According to GFN1-xTB (tight binding), IrNi3Si8 (space group Cmmm) has a unit cell volume of 368.6 Å³, a number of atoms in the cell of 24 and a volume per atom of 15.36 Å³.
At the vdW-DF level, the strontium platinum phosphide SrPtP6 (space group No. 12) shows a unit cell volume (Z = 2) of 367.9 Å³.
At the PBEsol level, TaMo2Si2C5 (space group No. 156) shows a cell volume V of 119.5 Å³ and a number of formula units Z of 1.
According to PET-MAD-S 1.6 (machine-learned potential), zircon-type YVO4 has a cell volume V (Z = 4) of 320.2 Å³.